First-principles data

PW91 gives ScInAlN3 in P3m1 a cell volume V (Z = 1) of 65.74 Å³. DFT (r2SCAN) predicts that monoclinic BeB₂O₄ in No. 7 has a cell volume V of 98.28 Å³, a number of atoms in the cell of 14 and a volume per atom of 7.020 Å³.